Simulation summary

When CdFe2I6Cl2 (space group P-3, No. 147) is calculated with r2SCAN+U+rVV10, the effective mass of conduction electrons within the a–b plane is 3.9 m₀ and the effective electron mass in the c direction is 11 m₀.

When GeBr2F10 (space group P21/c, No. 14) is calculated with r2SCAN+rVV10, the effective mass of electrons at an angle of 4° to [10−1] is 2.1 m₀, the effective electron mass in the b direction is 2.3 m₀ and the effective mass of electrons at an angle of 19° to [101] is 2.9 m₀.